DFT results

When MgSnSb (P21/m) is calculated with r2SCAN+rVV10, the principal component of the electric field gradient at the magnesium site is 1.47 ×10²¹ V/m², the magnesium electric field gradient (EFG) asymmetry parameter is 0.25, the magnitude of the Mg quadrupole coupling constant is 7.09 MHz, the highest Mg NQR frequency is 2.10 MHz, the principal component of the electric field gradient at the tin site is -2.05 ×10²¹ V/m² and the tin electric field gradient (EFG) asymmetry parameter is 0.52.

When monoclinic Ag$_2$In$_4$Ga (C2/m, No. 12) is calculated with DFT (r2SCAN), the principal component of the electric field gradient at the silver site is -0.67 ×10²¹ V/m², the silver electric field gradient (EFG) asymmetry parameter is 0.45, the principal component of the electric field gradient at the gallium site is 1.37 ×10²¹ V/m², the gallium electric field gradient (EFG) asymmetry parameter is 0.46, the magnitude of the Ga quadrupole coupling constant is 5.67 MHz and the highest Ga NQR frequency is 2.93 MHz.

When tetragonal K$_2$AgAsO$_4$ (I-4, No. 82) is calculated with DFT (r2SCAN), the principal component of the electric field gradient at the silver site is 14.0 ×10²¹ V/m², the silver electric field gradient (EFG) asymmetry parameter is 0.00, the principal component of the electric field gradient at the arsenic site is 0.66 ×10²¹ V/m², the arsenic electric field gradient (EFG) asymmetry parameter is 0.00, the magnitude of the As quadrupole coupling constant is 4.95 MHz and the highest As NQR frequency is 2.48 MHz.

We ran r2SCAN+U on orthorhombic LaMo$_2$F$_{11}$ (Ibam, No. 72) and found that its principal component of the electric field gradient at the lanthanum site is -5.03 ×10²¹ V/m², its lanthanum electric field gradient (EFG) asymmetry parameter is 0.86, its magnitude of the La quadrupole coupling constant is 25.1 MHz, its highest La NQR frequency is 4.95 MHz, its principal component of the electric field gradient at the molybdenum site is 14.3 ×10²¹ V/m² and its molybdenum electric field gradient (EFG) asymmetry parameter is 0.74.

When orthorhombic SmMnO$_3$ is calculated with r2SCAN+U, the principal component of the electric field gradient at the manganese site is -0.82 ×10²¹ V/m², the manganese electric field gradient (EFG) asymmetry parameter is 0.38, the magnitude of the Mn quadrupole coupling constant is 6.53 MHz and the highest Mn NQR frequency is 1.91 MHz.

When Sc8P3NSe3 (R-3m) is calculated with DFT (r2SCAN), the principal component of the electric field gradient at the selenium site is 3.19 ×10²¹ V/m² and the selenium electric field gradient (EFG) asymmetry parameter is 0.20.

When cubic HfFe$_4$Zn (F-43m, No. 216) is calculated with DFT (r2SCAN), the principal component of the electric field gradient at the hafnium site is 0.00 ×10²¹ V/m², the principal component of the electric field gradient at the iron site is -7.91 ×10²¹ V/m², the iron electric field gradient (EFG) asymmetry parameter is 0.00 and the principal component of the electric field gradient at the zinc site is 0.00 ×10²¹ V/m².

When orthorhombic Cs$_2$Na$_2$TiTe$_4$ (C222, No. 21) is calculated with r2SCAN+rVV10, the principal component of the electric field gradient at the cesium site is 5.10 ×10²¹ V/m², the cesium electric field gradient (EFG) asymmetry parameter is 0.70, the magnitude of the Cs quadrupole coupling constant is 0.423 MHz, the highest Cs NQR frequency is 0.086 MHz, the principal component of the electric field gradient at the titanium site is -1.00 ×10²¹ V/m² and the titanium electric field gradient (EFG) asymmetry parameter is 0.05.

When Rh3AuB (R-3m) is calculated with DFT (r2SCAN), the principal component of the electric field gradient at the rhodium site is -1.48 ×10²¹ V/m², the principal component of the electric field gradient at the boron site is -0.47 ×10²¹ V/m², the boron electric field gradient (EFG) asymmetry parameter is 0.00, the magnitude of the B quadrupole coupling constant is 0.463 MHz and the highest B NQR frequency is 0.231 MHz.

When rhombohedral RhPdPt$_2$ (R-3m, No. 166) is calculated with DFT (r2SCAN), the principal component of the electric field gradient at the rhodium site is 0.86 ×10²¹ V/m², the rhodium electric field gradient (EFG) asymmetry parameter is 0.00 and the palladium electric field gradient (EFG) asymmetry parameter is 0.00.

When cubic Mg$_{16}$GaAl$_{12}$ (I-43m, No. 217) is calculated with DFT (r2SCAN), the principal component of the electric field gradient at the gallium site is 0.00 ×10²¹ V/m², the principal component of the electric field gradient at the aluminum site is 0.17 ×10²¹ V/m², the aluminum electric field gradient (EFG) asymmetry parameter is 0.62, the magnitude of the Al quadrupole coupling constant is 0.586 MHz and the highest Al NQR frequency is 0.165 MHz.

We ran r2SCAN+U on triclinic FeS$_2$O$_6$ (P-1, No. 2) and found that its principal component of the electric field gradient at the iron site is 17.8 ×10²¹ V/m² and its iron electric field gradient (EFG) asymmetry parameter is 0.02.